Computed values

Within r2SCAN+U, trigonal Y2AgNiO5 in P3, #143 is found to have a unit cell volume of 958.3 Å³, a number of atoms in the cell of 72 and a volume per atom of 13.31 Å³.